1. CaCo2Si2 (I4/mmm, No. 139): MS0 unit cell volume (10 atoms) 146.8 Å³
2. Sr2PbGeO6 (P4/mmm, No. 123): PBEsol volume of the conventional unit cell 132.1 Å³, number of formula units Z 1
3. Ga3NPSb (Cm, No. 8): r²SCAN unit cell volume 229.6 Å³, number of atoms in the cell 12
4. Sn3Si3N8 (P-6): PBEsol unit cell volume (14 atoms) 183.2 Å³